First-principles data

Q: What does SevenNet-l3i5 (machine-learned potential) give for LiNaTa2O6 (R3)?
A: The unit-cell volume (hexagonal axes) is 351.1 Å³ and the number of atoms in the cell is 30.

Task: estimate the GGA-PBEsol result for Ga$_{5}$AlP$_{6}$ (#1).
Answer: conventional cell volume 241.7 Å³ and number of atoms in the cell 12